Simulation summary

TiCuZnSn [Pmmm]; r²SCAN; reflection dip wavelength λ_dip 420 nm; reflectance R(λ_dip) 41 %
Cu2TiSn [P4/mmm]; r²SCAN; reflection dip wavelength λ_dip 540 nm; reflectance R(λ_dip) 39 %
C15 YIr2 [No. 227]; r²SCAN; reflection dip wavelength λ_dip 740 nm; reflectance R(λ_dip) 62 %
LaMn3Ti4O12 [Im-3]; r2SCAN+U; reflection dip wavelength λ_dip 390 nm; reflectance R(λ_dip) 14 %
LaAu4Al8Si [No. 139]; r²SCAN; reflection dip wavelength λ_dip 650 nm; reflectance R(λ_dip) 44 %
BaLaMg2 [P4/mmm]; r²SCAN; reflection dip wavelength λ_dip 470 nm; reflectance R(λ_dip) 48 %
LiSrMgSn2 [No. 119]; r²SCAN; reflection dip wavelength λ_dip 420 nm; reflectance R(λ_dip) 40 %
TiGaAl4 [No. 36]; r²SCAN; reflection dip wavelength λ_dip 580 nm; reflectance R(λ_dip) 63 %
Hf4InSn [No. 65]; r²SCAN; reflection dip wavelength λ_dip 480 nm; reflectance R(λ_dip) 48 %
Y2Ni2Ir2P3 [No. 119]; r²SCAN; reflection dip wavelength λ_dip 550 nm; reflectance R(λ_dip) 43 %
LaMg8Cu4 [No. 139]; r²SCAN; reflection dip wavelength λ_dip 430 nm; reflectance R(λ_dip) 57 %
LaInAs [No. 129]; r2SCAN+rVV10; reflection dip wavelength λ_dip 640 nm; reflectance R(λ_dip) 30 %
Ti2V2Rh [No. 139]; r²SCAN; reflection dip wavelength λ_dip 400 nm; reflectance R(λ_dip) 50 %
SrHfPt [No. 129]; r²SCAN; reflection dip wavelength λ_dip 430 nm; reflectance R(λ_dip) 26 %
Sc2RuIn [No. 123]; r²SCAN; reflection dip wavelength λ_dip 410 nm; reflectance R(λ_dip) 44 %
Sc2SbO [No. 59]; r²SCAN; reflection dip wavelength λ_dip 610 nm; reflectance R(λ_dip) 35 %
Ba3Mn2ScO9 [No. 164]; r2SCAN+U; reflection dip wavelength λ_dip 430 nm; reflectance R(λ_dip) 16 %
Ca2YSe3 [No. 164]; r2SCAN+rVV10; reflection dip wavelength λ_dip 590 nm; reflectance R(λ_dip) 4 %
HfTi2N3 [No. 71]; r²SCAN; reflection dip wavelength λ_dip 420 nm; reflectance R(λ_dip) 13 %
Ca2ScZrAs4 [No. 10]; r²SCAN; reflection dip wavelength λ_dip 410 nm; reflectance R(λ_dip) 25 %
SrIr2Zn2B [P4/mmm]; r²SCAN; reflection dip wavelength λ_dip 560 nm; reflectance R(λ_dip) 35 %
Sc3Ru2Rh [No. 123]; r²SCAN; reflection dip wavelength λ_dip 440 nm; reflectance R(λ_dip) 38 %
WNiP [No. 189]; r²SCAN; reflection dip wavelength λ_dip 580 nm; reflectance R(λ_dip) 45 %
Mg4IrAg [No. 12]; r²SCAN; reflection dip wavelength λ_dip 520 nm; reflectance R(λ_dip) 54 %